Calculated properties

| compound | space group | functional | remark | result |
|---|---|---|---|---|
| Cu3MgScSe4 | P-43m | DFT (r2SCAN) | signs depend on the cell's orientation | piezoelectric tensor component e14 0.10 C/m2 |
| Y4Al4O11 | P1 | DFT (r2SCAN) | signs depend on the cell's orientation | piezoelectric tensor component e31 -0.09 C/m2; piezoelectric tensor component e32 -0.11 C/m2; piezoelectric tensor component e33 -0.01 C/m2; piezoelectric tensor component e34 -0.04 C/m2; piezoelectric tensor component e35 0.01 C/m2; piezoelectric tensor component e36 -0.07 C/m2 |
| SrTeSe2 | Pm | r2SCAN+rVV10 and r2SCAN | signs depend on the cell's orientation | piezoelectric tensor component e11 0.07 C/m2; piezoelectric tensor component e12 -0.03 C/m2; piezoelectric tensor component e13 -0.02 C/m2; piezoelectric tensor component e15 -0.12 C/m2; piezoelectric tensor component e24 0.70 C/m2; piezoelectric tensor component e26 0.25 C/m2 |
| Ba2MgAs2 | Cmc21 | r2SCAN+rVV10 and r2SCAN | signs depend on the cell's orientation | piezoelectric tensor component e15 -0.04 C/m2; piezoelectric tensor component e24 -0.35 C/m2; piezoelectric tensor component e31 0.03 C/m2; piezoelectric tensor component e32 -0.33 C/m2; piezoelectric tensor component e33 0.40 C/m2 |